DFT results

DFT-r2SCAN run on orthorhombic PtRh5V2 [Amm2] finished: states at the Fermi level = 0.58 per eV per atom